double perovskite LiNd₂OsO₆ by DFT (r2SCAN) => vibrational contribution to the entropy at 50 K 16 J/(mol K), vibrational contribution to the entropy at 100 K 55 J/(mol K), vibrational contribution to the entropy at 200 K 138 J/(mol K), vibrational contribution to the entropy at 298 K 209 J/(mol K), vibrational contribution to the entropy at 600 K 362 J/(mol K), vibrational contribution to the entropy at 1000 K 484 J/(mol K)
ordered Hg₀.₅Zn₀.₅S (Cm) by DFT (r2SCAN) => CV at 50 K 17.2 J/(mol K), CV at 100 K 29.6 J/(mol K), CV at 200 K 42.2 J/(mol K), CV at 298 K 46.0 J/(mol K), CV at 600 K 48.8 J/(mol K), CV at 1000 K 49.6 J/(mol K)
MnCo₅P (P4/mmm) by PBEsol+DMFT => electronic specific-heat coefficient γ 50.323 mJ/(mol K²)
CaMg₂Au₆ (Immm) by DFT (r2SCAN) => E above hull 93 meV per atom, cohesive energy 3.38 eV/atom, DOS(EF) 0.33 per eV per atom, Sommerfeld constant without mass enhancement 7.02 mJ/(mol K²), density 11.71 g/cm^3, energy of formation including the spin-orbit interaction -0.489 eV/atom
SrYPt₂P₂ (P-3m1) by DFT (r2SCAN) => E above hull 0.0 meV per atom, cohesive energy 5.41 eV/atom, DOS(EF) 0.18 per eV per atom, Sommerfeld constant without mass enhancement 2.52 mJ/(mol K²), density 8.50 g/cm^3, energy of formation including the spin-orbit interaction -1.383 eV/atom
Co₂AuSn₄(0001) slab (R-3m), 9.0 Å thick film by PBEsol+DMFT => electronic specific-heat coefficient γ 10.255 mJ/(mol K²)
NbRhGe (F-43m) by r2SCAN+rVV10, quasi-harmonic to first order, at constant pressure, with the electrons' part, if any => r2SCAN-calculated heat capacity Cp at 300 K 69.9 J/(mol K)
Sr₂MgCu₃Ga₄ (P-4m2) by DFT (r2SCAN) => E above hull 103 meV per atom, cohesive energy 3.13 eV/atom, DOS(EF) 0.51 per eV per atom, Sommerfeld constant without mass enhancement 12.1 mJ/(mol K²), density 5.60 g/cm^3